Simulation summary

* CdHgSSe in Pmm2, #25: r2SCAN volume of the conventional unit cell 109.6 Å³, number of formula units Z 1
* BiAlTe$_{3}$ in P2$_{1}$/m, #11: SOGGA conventional cell volume (10 atoms) 354.4 Å³
* SnO$_{2}$ in Fd-3m, #227: HSE06 volume of the unit cell (Z = 16) 712.5 Å³
* PtHfO$_{4}$ in P2/m, #10: r2SCAN unit cell volume (18 atoms) 209.5 Å³
* Fe$_{4}$Pt$_{2}$Pd in I4mm, #107: PBEsol volume of the conventional unit cell 180.0 Å³, number of formula units Z 2, volume per atom 12.86 Å³
* TbB4 in P4/mbm: rVV10 volume of the conventional unit cell 205.6 Å³, number of atoms in the cell 20
* Ga$_{4}$Al$_{3}$N$_{7}$ in R3m, #160: PBEsol unit-cell volume (hexagonal axes) 461.8 Å³, number of atoms in the cell 42
* Nb3SbS6 in R-3m: r2SCAN+rVV10 unit cell volume (hexagonal axes) 586.8 Å³, number of atoms in the cell 30
* Sc4GaS2 in Cmcm: r2SCAN unit cell volume (Z = 4) 548.5 Å³
* HfTi3C4 in Cmce: PET-OMat-S (machine-learned potential) cell volume 366.0 Å³, number of atoms in the cell 32
* NaNbS$_{2}$ in P-6m2, #187: WC unit cell volume (4 atoms) 70.79 Å³
* La$_{3}$RhIn$_{4}$ in Im-3m, #229: SevenNet-l3i5 (machine-learned potential) volume of the conventional unit cell (Z = 2) 446.3 Å³